DFT results

Compound & Space group & Functional & Result \\
\hline
trigonal HPbRbSn & P3m1 & r2SCAN+rVV10 & cell volume V (Z = 1) 121.8 Å³ \\
V4ZnPbC2 & P-6m2 & MACE-MPA-0 (machine-learned potential) & volume of the conventional unit cell 105.7 Å³; number of formula units Z 1 \\
tetragonal BrNbO$_2$ & P4/mmm & DFT (PBE) & conventional cell volume 79.80 Å³; number of formula units Z 1 \\
orthorhombic CdHgSSe & Pmm2 & r2SCAN meta-GGA & unit-cell volume 110.0 Å³; number of formula units Z 1 \\
hexagonal CoSSeTi$_3$Zr$_3$ & P-6 & r2SCAN+rVV10 & cell volume V (Z = 1) 149.3 Å³; volume per atom 16.58 Å³ \\
rocksalt InN & Fm-3m & revTPSS & unit cell volume (8 atoms) 102.1 Å³; volume per atom 12.76 Å³ \\
orthorhombic Cd$_6$S$_4$SeTe & C222 & DFT (PBE) & unit-cell volume 676.0 Å³; number of atoms in the cell 24 \\
orthorhombic Cr$_3$O$_8$Sn & Pmmm & PET-OMat-S (machine-learned potential) & unit-cell volume 128.4 Å³; number of formula units Z 1 \\
tetragonal Cu$_3$Ir & I4/mmm & DFT (PBEsol) & unit cell volume 97.08 Å³; number of atoms in the cell 8 \\
hexagonal InN$_3$SiSn & P6$_3$ & r2SCAN+rVV10 & cell volume V (36 atoms) 573.5 Å³ \\
trigonal Al$_3$AsP$_2$ & P-3m1 & MACE-MPA-0 (machine-learned potential) & cell volume 101.3 Å³; number of formula units Z 1; volume per atom 16.88 Å³ \\
CsPbBiCl6 & P312 & DFT (PBEsol) & unit-cell volume (Z = 1) 344.1 Å³ \\
tetragonal Nb$_2$S & P4/nmm & optB88-vdW & unit cell volume (6 atoms) 105.8 Å³ \\
zincblende CdS & F-43m & PET-MAD-S 1.6+D3(BJ) (machine-learned potential) & unit cell volume (Z = 4) 199.8 Å³ \\
orthorhombic AlAs$_4$GaIn$_2$ & Pmm2 & DFT (PBE) & unit-cell volume 211.7 Å³; number of formula units Z 1; volume per atom 26.46 Å³ \\
RbFe2Se2S & Cmcm & r2SCAN+rVV10 & unit-cell volume 599.3 Å³; number of formula units Z 4 \\
KAgCu2Br4 & I222 & HSE06 hybrid DFT & cell volume (16 atoms) 488.5 Å³; volume per atom 30.53 Å³ \\
rhombohedral Al$_7$CuH$_5$LiO$_{14}$ & R3m & r2SCAN meta-GGA & conventional cell volume (hexagonal axes, Z = 3) 671.2 Å³ \\
tetragonal As$_2$Ni$_4$Y & P4$_2$/mnm & DFT (PBEsol) & unit cell volume 190.4 Å³; number of atoms in the cell 14; volume per atom 13.60 Å³ \\
AgLa2CuSe4 & P21 & r2SCAN meta-GGA & unit-cell volume (16 atoms) 395.8 Å³ \\
orthorhombic Ni$_3$O$_9$Sr$_4$ & Imm2 & r2SCAN meta-GGA & unit cell volume 402.9 Å³; number of atoms in the cell 32 \\
trigonal HfN$_3$Y$_2$ & P-3m1 & r2SCAN meta-GGA & conventional cell volume 80.52 Å³; number of atoms in the cell 6 \\
rhombohedral CaNi$_4$O$_8$ & R-3m & PET-OMat-S (machine-learned potential) & unit cell volume (hexagonal axes) 473.1 Å³; number of atoms in the cell 39; volume per atom 12.13 Å³ \\
rhombohedral CdMgSe$_2$ & R3m & DFT (PBEsol) & unit cell volume (hexagonal axes) 326.1 Å³; number of formula units Z 3; volume per atom 27.17 Å³ \\